{"compound": "MgPtCuIn intermetallic", "space_group": "F-43m", "method": "r²SCAN", "colour CIELAB (L*)": 73, "colour CIELAB (a*)": 17, "colour CIELAB (b*)": -7, "colour CIELAB (C*)": 19}
{"compound": "strontium europium uranium oxide (SrEu2UO6)", "space_group": "P21/c", "method": "r²SCAN", "plasma frequency [eV]": 0.27, "rms Fermi velocity [×10⁵ m/s]": 0.17, "resistivity times mean free path [×10⁻¹⁶ Ω m²]": 126, "lowest plasma frequency [eV]": 0.18, "highest plasma frequency [eV]": 0.30, "resistivity times mean free path along best axis [×10⁻¹⁶ Ω m²]": 93.2}
{"compound": "CuZn2InSe4", "space_group": "I-42m", "system": "Cr on Zn's site", "method": "r2SCAN with HSE06 band edges", "zero phonon line (electron capture at charge +1) [eV]": 0.85, "relaxation energy (electron capture at charge +1) [eV]": 0.16, "mean phonon energy (electron capture at charge +1) [meV]": 21, "lower bound on the Huang Rhys factor (electron capture at charge +1)": 7.5, "classical barrier to nonradiative capture (electron capture at charge +1) [eV]": 0.75, "emission peak if radiative (electron capture at charge +1) [eV]": 0.69}
{"compound": "InGeSe3", "space_group": "P-31m", "method": "TASK", "theoretical excess of the least direct gap over the band gap in TASK [eV]": 0.46}
{"compound": "yttrium molybdenum oxide (Y6MoO12)", "space_group": "R-3", "method": "r²SCAN", "hole mass (in the ab plane) [m_e]": 3.0, "hole mass (along c) [m_e]": 8.7}
{"compound": "Mg4ZnSe5", "space_group": "R3m", "system": "holes", "method": "r2SCAN with spin–orbit coupling", "Seebeck coefficient at 900 K (doping 1e+18 per cm³) [μV/K]": 660, "Seebeck coefficient at 900 K (doping 1e+19 per cm³) [μV/K]": 463, "Seebeck coefficient at 900 K (doping 1e+20 per cm³) [μV/K]": 275, "Seebeck coefficient at 900 K (doping 1e+21 per cm³) [μV/K]": 139}
{"compound": "amorphous Ti0.6Mg0.4O1.6 on GaN", "method": "r2SCAN with hybrid band edges", "remark": "a learned potential made the glass; this method failed a lab check: barrier for electrons", "electron barrier [eV]": 0.917}
{"compound": "amorphous Pr0.7Al0.3O1.5 on 4H-SiC", "method": "r2SCAN with hybrid band edges", "remark": "a learned potential made the glass; 4f levels left out", "hole barrier [eV]": 1.869}